| Compound | Symmetry | Functional | Result |
|---|---|---|---|
| triclinic C15H16ClN3O4 | P-1 | r2SCAN+rVV10 | carbon 2p occupation number per atom 2.8; normalized first moment of the occupied C 2p projected density of states about the VBM -5.15 eV; hydrogen 1s occupation number per atom 0.6; normalized first moment of the occupied H 1s projected density of states about the VBM -5.95 eV; oxygen 2p occupation number per atom 4.7; normalized first moment of the occupied O 2p projected density of states about the VBM -4.12 eV |
| PaSiB | P-6m2 | r2SCAN meta-GGA | protactinium 6d occupation number per atom 2.9; mean energy of the filled protactinium 6d states measured from the Fermi level -3.59 eV; protactinium 5f occupation number per atom 1.7; mean energy of the filled protactinium 5f states measured from the Fermi level -1.23 eV; silicon 3p occupation number per atom 2.3; mean energy of the filled silicon 3p states measured from the Fermi level -4.53 eV |
| MgPdAuIn | F-43m | r2SCAN meta-GGA | indium 5p occupation number per atom 2.7; mean energy of the filled indium 5p states measured from the Fermi level -3.52 eV |
| monoclinic ScPuI4 | P2/m | r2SCAN+rVV10 | scandium 3d occupation number per atom 1.9; mean energy of the filled scandium 3d states measured from the Fermi level -2.53 eV; plutonium 6d occupation number per atom 2.0; plutonium 5f occupation number per atom 5.7; mean energy of the filled plutonium 5f states measured from the Fermi level -0.84 eV; iodine 5p occupation number per atom 5.2 |
| tetragonal Y3AgGa2 | P4/mmm | r2SCAN meta-GGA | gallium 4p occupation number per atom 2.3; mean energy of the filled gallium 4p states measured from the Fermi level -2.00 eV |
| K3Na2TlF6 | C2/m | r2SCAN meta-GGA | potassium 3p occupation number per atom 6.0; normalized first moment of the occupied K 3p projected density of states about the VBM -11.81 eV; thallium 6s occupation number per atom 1.8; normalized first moment of the occupied Tl 6s projected density of states about the VBM -2.72 eV; thallium 6p occupation number per atom 0.5; normalized first moment of the occupied Tl 6p projected density of states about the VBM -3.04 eV |
| orthorhombic Cs2SbAs2 | Fmmm | r2SCAN+rVV10 | cesium 5p occupation number per atom 6.0; normalized first moment of the occupied Cs 5p projected density of states about the VBM -9.56 eV; antimony 5s occupation number per atom 1.7; normalized first moment of the occupied Sb 5s projected density of states about the VBM -9.14 eV; antimony 5p occupation number per atom 3.6; normalized first moment of the occupied Sb 5p projected density of states about the VBM -2.52 eV |
| orthorhombic BaAgO2 | Cmcm | r2SCAN meta-GGA | silver 4d occupation number per atom 9.4; mean energy of the filled silver 4d states measured from the Fermi level -4.42 eV; barium 5p occupation number per atom 5.9; mean energy of the filled barium 5p states measured from the Fermi level -12.06 eV; oxygen 2p occupation number per atom 5.1; mean energy of the filled oxygen 2p states measured from the Fermi level -2.92 eV |
| rhombohedral Y3In3TiS8 | R-3m | r2SCAN+rVV10 | yttrium 4d occupation number per atom 1.8; indium 5s occupation number per atom 1.8; mean energy of the filled indium 5s states measured from the Fermi level -3.50 eV; indium 5p occupation number per atom 1.0; titanium 3d occupation number per atom 2.5; mean energy of the filled titanium 3d states measured from the Fermi level -3.57 eV |
| triclinic C15H14Br2N2O3 | P-1 | r2SCAN+rVV10 | nitrogen 2p occupation number per atom 3.3; normalized first moment of the occupied N 2p projected density of states about the VBM -5.49 eV; bromine 4p occupation number per atom 5.0; normalized first moment of the occupied Br 4p projected density of states about the VBM -2.65 eV |
| monoclinic La4IrSe2S | P2/m | r2SCAN+rVV10 | selenium 4p occupation number per atom 4.5; mean energy of the filled selenium 4p states measured from the Fermi level -4.00 eV; sulfur 3p occupation number per atom 4.5; mean energy of the filled sulfur 3p states measured from the Fermi level -4.40 eV |
| monoclinic C12H17NS2 | P2_1 | r2SCAN+rVV10 | carbon 2p occupation number per atom 2.9; normalized first moment of the occupied C 2p projected density of states about the VBM -5.42 eV; hydrogen 1s occupation number per atom 0.7; normalized first moment of the occupied H 1s projected density of states about the VBM -6.02 eV; nitrogen 2p occupation number per atom 3.9; normalized first moment of the occupied N 2p projected density of states about the VBM -4.29 eV |
| trigonal La3Al2RhO9 | P-3m1 | r2SCAN meta-GGA | lanthanum 5d occupation number per atom 1.1; normalized first moment of the occupied La 5d projected density of states about the VBM -4.07 eV; lanthanum 4f occupation number per atom 0.2; normalized first moment of the occupied La 4f projected density of states about the VBM -2.92 eV; aluminum 3p occupation number per atom 0.6; normalized first moment of the occupied Al 3p projected density of states about the VBM -5.52 eV |
| orthorhombic MgNiSn | Pnma | r2SCAN meta-GGA | nickel 3d occupation number per atom 9.0; mean energy of the filled nickel 3d states measured from the Fermi level -2.01 eV; tin 5s occupation number per atom 1.6; mean energy of the filled tin 5s states measured from the Fermi level -7.90 eV; tin 5p occupation number per atom 3.5; mean energy of the filled tin 5p states measured from the Fermi level -3.10 eV |
| tetragonal Ni5SiS2 | I4/mmm | r2SCAN+rVV10 | nickel 3d occupation number per atom 8.8; mean energy of the filled nickel 3d states measured from the Fermi level -2.52 eV; silicon 3p occupation number per atom 3.1; mean energy of the filled silicon 3p states measured from the Fermi level -5.36 eV; sulfur 3p occupation number per atom 4.5; mean energy of the filled sulfur 3p states measured from the Fermi level -4.54 eV |
| C4H10NO5P | P-1 | r2SCAN+rVV10 | carbon 2p occupation number per atom 2.7; normalized first moment of the occupied C 2p projected density of states about the VBM -4.35 eV; hydrogen 1s occupation number per atom 0.7; normalized first moment of the occupied H 1s projected density of states about the VBM -4.88 eV; phosphorus 3p occupation number per atom 1.2; normalized first moment of the occupied P 3p projected density of states about the VBM -5.74 eV |
| MnH2Cl4 | C2/m | r2SCAN+U+rVV10 | manganese 3d occupation number per atom 5.2; normalized first moment of the occupied Mn 3d projected density of states about the VBM -3.03 eV; hydrogen 1s occupation number per atom 0.4; normalized first moment of the occupied H 1s projected density of states about the VBM -6.28 eV; chlorine 3p occupation number per atom 5.5; normalized first moment of the occupied Cl 3p projected density of states about the VBM -2.81 eV |
| hexagonal Ba3LuRuIrO9 | P6_3mc | r2SCAN meta-GGA | ruthenium 4d occupation number per atom 5.6; normalized first moment of the occupied Ru 4d projected density of states about the VBM -4.86 eV; iridium 5d occupation number per atom 6.6; normalized first moment of the occupied Ir 5d projected density of states about the VBM -3.86 eV; oxygen 2p occupation number per atom 5.0; normalized first moment of the occupied O 2p projected density of states about the VBM -3.61 eV |
| hexagonal La10In3Te3 | P-62m | r2SCAN meta-GGA | lanthanum 5d occupation number per atom 2.2; mean energy of the filled lanthanum 5d states measured from the Fermi level -1.47 eV; lanthanum 4f occupation number per atom 0.1; mean energy of the filled lanthanum 4f states measured from the Fermi level -1.20 eV; indium 5s occupation number per atom 1.2; mean energy of the filled indium 5s states measured from the Fermi level -5.14 eV |
| orthorhombic Sc2Ga5Al | Pbam | r2SCAN meta-GGA | scandium 3d occupation number per atom 2.1; mean energy of the filled scandium 3d states measured from the Fermi level -2.31 eV; gallium 4s occupation number per atom 1.1; mean energy of the filled gallium 4s states measured from the Fermi level -6.58 eV; gallium 4p occupation number per atom 2.1; mean energy of the filled gallium 4p states measured from the Fermi level -3.85 eV |
| monoclinic Pd8GaGe2 | C2/m | r2SCAN meta-GGA | palladium 4d occupation number per atom 9.3; mean energy of the filled palladium 4d states measured from the Fermi level -2.92 eV; gallium 4s occupation number per atom 1.2; mean energy of the filled gallium 4s states measured from the Fermi level -7.04 eV; gallium 4p occupation number per atom 2.1; mean energy of the filled gallium 4p states measured from the Fermi level -3.45 eV |
| hexagonal Sc3RhGa5 | P-62m | r2SCAN meta-GGA | scandium 3d occupation number per atom 1.8; mean energy of the filled scandium 3d states measured from the Fermi level -1.79 eV; rhodium 4d occupation number per atom 8.4; mean energy of the filled rhodium 4d states measured from the Fermi level -2.56 eV; gallium 4s occupation number per atom 1.0; mean energy of the filled gallium 4s states measured from the Fermi level -6.88 eV |
| orthorhombic ZrCoNi | Imma | r2SCAN meta-GGA | zirconium 4d occupation number per atom 3.2; mean energy of the filled zirconium 4d states measured from the Fermi level -2.59 eV; cobalt 3d occupation number per atom 7.8; mean energy of the filled cobalt 3d states measured from the Fermi level -2.43 eV; nickel 3d occupation number per atom 8.8; mean energy of the filled nickel 3d states measured from the Fermi level -2.31 eV |
| rhombohedral Zn12InAl6 | R-3m | r2SCAN meta-GGA | zinc 3d occupation number per atom 10; mean energy of the filled zinc 3d states measured from the Fermi level -7.86 eV; indium 5s occupation number per atom 1.7; mean energy of the filled indium 5s states measured from the Fermi level -5.48 eV; indium 5p occupation number per atom 2.5; mean energy of the filled indium 5p states measured from the Fermi level -3.46 eV |